Simulation summary

Compound  Space group  Functional  Band-edge frequency ratio f<sub>upper</sub>/f<sub>lower</sub> of the first phononic bandgap calculated with r2SCAN (1 if no gap exists)  Vibrational zero-point energy at the r²SCAN level [meV atom⁻¹]  Vibrational contribution to the entropy at 298 K using the r²SCAN functional [J/(mol K)]  observed
O<sub>2</sub>Si  No. 12  r²SCAN, harmonic  1  108.3  24.6  O2Si (α-quartz, P3121): standard entropy = 41.5 J/(mol K) (298.15 K)